{"formula": "Ca2Ir3PtGa4", "sg": "P-4m2", "xc": "r²SCAN", "resistivity times mean free path along worst axis [×10⁻¹⁶ Ω m²]": 28.1}
{"formula": "Ta6Mo5Pt", "sg": "Immm", "xc": "r²SCAN", "resistivity times mean free path along worst axis [×10⁻¹⁶ Ω m²]": 15.7}
{"formula": "SrIr2Zn3", "sg": "Cmcm", "xc": "r²SCAN", "resistivity times mean free path along worst axis [×10⁻¹⁶ Ω m²]": 39.7}
{"formula": "La2ScAl2", "sg": "P4/mbm", "xc": "r²SCAN", "resistivity times mean free path along worst axis [×10⁻¹⁶ Ω m²]": 23.2}